DFT results

crystal; space group; case; functional; Sommerfeld coefficient γ [mJ/(mol K²)]
V6C3N2; C2/m; -; PBEsol+DMFT; 20.13
Ni2PtCo; I-4m2; (100) slab, thickness t = 7.2 Å; PBEsol+DMFT; 116.92